DFT results

Within LDA, MoSiZr [P-62m] (remark: doubtful: it includes the strain energy of another functional's geometry) is found to have an energy per atom referenced to the Pnma structure of 83.78 meV per atom.